First-principles data

r2SCAN+rVV10 gives Cs3BP2 (C2/c, No. 15) (T = 300 K) a cubic anharmonic force as a percentage of the harmonic force at classical thermal displacements of 23.
r2SCAN gives L12 CrPt3 (T = 300 K) a cubic anharmonic force as a percentage of the harmonic force at classical thermal displacements of 16, a four-phonon scattering as a percentage of all scattering of heat-carrying phonons of 6 and a wave-like tunneling share of κL in percent of 2.
r2SCAN+U predicts that NaCrF4 (P21/c, No. 14) (T = 300 K) has a cubic anharmonic force as a percentage of the harmonic force at classical thermal displacements of 19, a four-phonon scattering as a percentage of all scattering of heat-carrying phonons of 17 and a wave-like tunneling share of κL in percent of 27.
r2SCAN+rVV10 predicts that Cs2Pd3S4 (Fmmm, No. 69) (T = 300 K) has a cubic anharmonic force as a percentage of the harmonic force at classical thermal displacements of 20, a four-phonon scattering as a percentage of all scattering of heat-carrying phonons of 13 and a wave-like tunneling share of κL in percent of 2.
r2SCAN gives Co21Ga2B6 (Fm-3m) (at 600 K) a cubic anharmonic force as a percentage of the harmonic force at classical thermal displacements of 25, a four-phonon scattering as a percentage of all scattering of heat-carrying phonons of 14 and a wave-like tunneling share of κL in percent of 22.
r2SCAN+rVV10 predicts that Sr3Te2S (P-3m1, No. 164) (T = 300 K) has a cubic anharmonic force as a percentage of the harmonic force at classical thermal displacements of 20, a four-phonon scattering as a percentage of all scattering of heat-carrying phonons of 9 and a wave-like tunneling share of κL in percent of 3.
r2SCAN+U predicts that NiCo2F6 (P42/mnm) (at 300 K) has a cubic anharmonic force as a percentage of the harmonic force at classical thermal displacements of 21, a four-phonon scattering as a percentage of all scattering of heat-carrying phonons of 10 and a wave-like tunneling share of κL in percent of 7.
r2SCAN predicts that Ca2VO3(AsO4) (Cm) (at 300 K) has a cubic anharmonic force as a percentage of the harmonic force at classical thermal displacements of 15.